Computed values

When GaSc5N6 in P-6m2 is calculated with DFT (PBEsol), the volume of the conventional unit cell (Z = 1) is 154.2 Å³.